DFT results

Compound; Symmetry; Theory; Magnetic moment [μB per formula unit]
K2W3O12Te; P21/c, No. 14; r2SCAN; 0.00